1. Li2SrSiTe4 in I-42m: Boltzmann equation in r2SCAN fraction of the phonon thermal conductivity carried by interband tunneling at 300 K (r2SCAN BTE) 6.46 %, lattice thermal conductivity anisotropy ratio κ<sub>max</sub>/κ<sub>min</sub> at 300 K (BTE, r2SCAN) 1.32, lowest principal lattice thermal conductivity at 300 K from the phonon Boltzmann equation with r2SCAN force constants 1.09 W m-1 K-1, mean fractional phonon linewidth at T = 300 K from r²SCAN Boltzmann transport calculations 2.71 %, isotropic average of the lattice thermal conductivity at 300 K at the r2SCAN level 1.32 W m-1 K-1
2. aluminum tin sulfide Al<sub>2</sub>Sn<sub>2</sub>S<sub>5</sub> in No. 33: Boltzmann equation in r2SCAN fraction of the phonon thermal conductivity carried by interband tunneling at 300 K (r2SCAN BTE) 15.91 %, maximum-to-minimum directional phonon thermal conductivity ratio at 300 K from the r²SCAN functional 1.28, lattice thermal conductivity along the least conductive direction at 300 K (r2SCAN) 1.33 W m-1 K-1, mean phonon Γ/ω (r2SCAN, 300 K) 2.6 %, direction-averaged lattice contribution to the thermal conductivity at 300 K from Boltzmann transport theory at the r2SCAN level 1.48 W m-1 K-1
3. yttrium zirconium oxide YZrO<sub>3</sub> in No. 5: Boltzmann equation in r2SCAN fraction of the phonon thermal conductivity carried by interband tunneling at 300 K (r2SCAN BTE) 28.13 %, lattice thermal conductivity anisotropy ratio κ<sub>max</sub>/κ<sub>min</sub> at 300 K (BTE, r2SCAN) 1.11, lowest principal lattice thermal conductivity at 300 K from the phonon Boltzmann equation with r2SCAN force constants 2.61 W m-1 K-1, mean fractional phonon linewidth at T = 300 K from r²SCAN Boltzmann transport calculations 3.78 %, direction-averaged lattice contribution to the thermal conductivity at 300 K from Boltzmann transport theory at the r2SCAN level 2.74 W m-1 K-1, average lattice thermal conductivity at 300 K for a grain size of 50 nm (r2SCAN) 1.8 W m-1 K-1
4. ordered Mg<sub>0.25</sub>Zn<sub>0.75</sub>Te in No. 215: Boltzmann equation in r2SCAN fraction of the phonon thermal conductivity carried by interband tunneling at 300 K (r2SCAN BTE) 1.41 %, lattice thermal conductivity anisotropy ratio κ<sub>max</sub>/κ<sub>min</sub> at 300 K (BTE, r2SCAN) 1.00, lowest principal lattice thermal conductivity at 300 K from the phonon Boltzmann equation with r2SCAN force constants 11.94 W m-1 K-1, mean fractional phonon linewidth at T = 300 K from r²SCAN Boltzmann transport calculations 0.90 %, isotropic average of the lattice thermal conductivity at 300 K at the r2SCAN level 11.9 W m-1 K-1
5. FeAsTe in P21/c: Boltzmann equation in r2SCAN+rVV10 fraction of the phonon thermal conductivity carried by interband tunneling at 300 K (r2SCAN BTE) 0.54 %, lattice thermal conductivity anisotropy ratio κ<sub>max</sub>/κ<sub>min</sub> at 300 K (BTE, r2SCAN) 1.29, lowest principal lattice thermal conductivity at 300 K from the phonon Boltzmann equation with r2SCAN force constants 16.60 W m-1 K-1, mean fractional phonon linewidth at T = 300 K from r²SCAN Boltzmann transport calculations 0.32 %, direction-averaged lattice contribution to the thermal conductivity at 300 K from Boltzmann transport theory at the r2SCAN level 19.34 W m-1 K-1
6. CsLiCdTe2 in I-4m2: Boltzmann equation in r2SCAN+rVV10 fraction of the phonon thermal conductivity carried by interband tunneling at 300 K (r2SCAN BTE) 3.00 %, lattice thermal conductivity anisotropy ratio κ<sub>max</sub>/κ<sub>min</sub> at 300 K (BTE, r2SCAN) 1.59, lowest principal lattice thermal conductivity at 300 K from the phonon Boltzmann equation with r2SCAN force constants 0.94 W m-1 K-1, mean fractional phonon linewidth at T = 300 K from r²SCAN Boltzmann transport calculations 2.40 %, mean phonon thermal conductivity κ<sub>ph</sub> at 300 K calculated using r2SCAN with van der Waals corrections 1.31 W m-1 K-1